Calculated properties

compound; space group; case; method; remark; result
LiMg4Os2H13; P63/mmc; interstitial Mg; r²SCAN with HSE06 band edges; further charges may be stable; "(0/2+) level relative to the valence band maximum 3.78 eV; (0/2+) level's depth below the conduction band minimum 0.81 eV"
orthorhombic Mg2CdS3; Fdd2, #43; Cd on the S site (Cd(S)), Wyckoff 16b, (x, y, z) = (0.0, 0.25, 0.37); HSE06; further charges may be stable; "(+/2+) level relative to the valence band maximum 2.41 eV; (+/2+) level's depth below the conduction band minimum 1.17 eV; (0/+) level relative to the valence band maximum 2.68 eV; (0/+) level's depth below the conduction band minimum 0.89 eV"
triclinic aluminum orthovanadate (AlVO4); P-1, #2; Mg dopant on an Al site (Mg(Al)), Wyckoff 2i, at 0.46 0.38 0.71 in direct coordinates; DD-RSH-CAM; further charges may be stable; "(−/0) level relative to the valence band maximum 2.20 eV; (−/0) level's depth below the conduction band minimum 4.41 eV"
Al4C2SeS; I-4; Co on Al's site; HSE06; -; "(0/+) level relative to the valence band maximum 0.25 eV; (0/+) level's depth below the conduction band minimum 2.03 eV; (−/0) level relative to the valence band maximum 1.22 eV; (−/0) level's depth below the conduction band minimum 1.07 eV"